Q: What does r²SCAN give for Sc2HfGa (P4/mmm)?
A: The energy above hull is 96 meV/atom, the cohesive energy is 4.63 eV/atom, the states at Fermi level is 0.86 per eV per atom, the unenhanced Sommerfeld coefficient is 8.16 mJ/(mol K²), the density is 6.69 g/cm³ and the formation energy with spin-orbit coupling is -0.314 eV/atom.

Q: What does r²SCAN give for LaAgAuSi2 (I-4m2)?
A: The energy above hull is 0.0 meV/atom, the cohesive energy is 4.52 eV/atom, the states at Fermi level is 0.25 per eV per atom, the unenhanced Sommerfeld coefficient is 3.00 mJ/(mol K²), the density is 8.47 g/cm³ and the formation energy with spin-orbit coupling is -0.618 eV/atom.

Task: estimate the PBEsol+DMFT result for TiRhP (P-62m).
Answer: electronic heat capacity coefficient γ 3.378 mJ/(mol K²)

Task: estimate the r²SCAN result for Ba2PtRhO6 (C2/m).
Answer: energy above hull 49 meV/atom, cohesive energy 4.98 eV/atom, states at Fermi level 0.34 per eV per atom, unenhanced Sommerfeld coefficient 8.0 mJ/(mol K²), density 7.97 g/cm³ and formation energy with spin-orbit coupling -1.765 eV/atom

Task: estimate the r²SCAN result for Co2NiPt (Pmm2).
Answer: energy above hull 72 meV/atom, cohesive energy 4.99 eV/atom, states at Fermi level 0.89 per eV per atom, unenhanced Sommerfeld coefficient 8.36 mJ/(mol K²), density 12.81 g/cm³ and formation energy with spin-orbit coupling -0.041 eV/atom

Q: What does PBEsol+DMFT give for V4ZnC2As (P-6m2) (-0.75% uniaxial strain along [11-20])?
A: The electronic heat capacity coefficient γ is 11.408 mJ/(mol K²).

Q: What does r²SCAN give for CoGa3?
A: The volume change on forming from the elements is -10.4 %, the heat of formation is -75.2 kJ/mol, the energy above competing phases is -39.6 kJ/mol, the Young's modulus is 178 GPa, the bulk modulus is 114 GPa and the shear modulus is 72 GPa.

Task: estimate the r²SCAN result for V2MoIr (P4/mmm).
Answer: energy above hull 59 meV/atom, cohesive energy 5.90 eV/atom, states at Fermi level 0.99 per eV per atom, unenhanced Sommerfeld coefficient 9.32 mJ/(mol K²), density 11.58 g/cm³ and formation energy with spin-orbit coupling -0.377 eV/atom

Q: What does r²SCAN+rVV10 give for PtS2O6F2 (P-3)?
A: The isochoric heat capacity (50 K) is 54 J/(mol K), the isochoric heat capacity (100 K) is 97 J/(mol K), the isochoric heat capacity (200 K) is 148 J/(mol K), the isochoric heat capacity (298 K) is 183 J/(mol K), the isochoric heat capacity (600 K) is 236 J/(mol K) and the isochoric heat capacity (1000 K) is 258 J/(mol K).

Task: estimate the r²SCAN result for TiAuZn (P-6m2).
Answer: energy above hull 50 meV/atom, cohesive energy 3.54 eV/atom, states at Fermi level 0.58 per eV per atom, unenhanced Sommerfeld coefficient 4.08 mJ/(mol K²), density 10.65 g/cm³ and formation energy with spin-orbit coupling -0.379 eV/atom

Q: What does r²SCAN+rVV10 give for NiAs-type scandium monotelluride (ScTe)?
A: The vibrational entropy (50 K) is 8.4 J/(mol K), the vibrational entropy (100 K) is 26.4 J/(mol K), the vibrational entropy (200 K) is 54.4 J/(mol K), the vibrational entropy (298 K) is 73.0 J/(mol K), the vibrational entropy (600 K) is 107.0 J/(mol K) and the vibrational entropy (1000 K) is 132.4 J/(mol K).

Q: What does PBEsol+DMFT give for Zr4NiPd3Sb4 (Fmm2)?
A: The electronic heat capacity coefficient γ is 29.89 mJ/(mol K²).

Experimentally, SiO2 (P3221) has a standard entropy of 41.84 J/(mol K) (alpha, 298 K).
Q: What does r²SCAN give for alpha-quartz silica (SiO2)?
A: The vibrational entropy (50 K) is 2.7 J/(mol K), the vibrational entropy (100 K) is 9.9 J/(mol K), the vibrational entropy (200 K) is 26.1 J/(mol K), the vibrational entropy (298 K) is 41.4 J/(mol K), the vibrational entropy (600 K) is 78.9 J/(mol K) and the vibrational entropy (1000 K) is 112.8 J/(mol K).

Q: What does r²SCAN+rVV10 give for a-SiBOxNy (Si:B = 78:22, O:N = 30:70) (remark: a learned potential made the glass)?
A: The vibrational entropy at 300 K is 1.23 k_B per atom and the zero-point energy is 116 meV/atom.

Q: What does r²SCAN give for ordered IrGa0.5Al0.5 (P4/mmm)?
A: The energy above hull is 11 meV/atom, the cohesive energy is 5.90 eV/atom, the states at Fermi level is 0.25 per eV per atom, the unenhanced Sommerfeld coefficient is 1.16 mJ/(mol K²), the density is 14.66 g/cm³ and the formation energy with spin-orbit coupling is -0.700 eV/atom.

Task: estimate the r²SCAN result for Ti4GaAl5 (P4/m).
Answer: energy above hull 11 meV/atom, cohesive energy 4.42 eV/atom, states at Fermi level 0.56 per eV per atom, unenhanced Sommerfeld coefficient 13.2 mJ/(mol K²) and density 4.14 g/cm³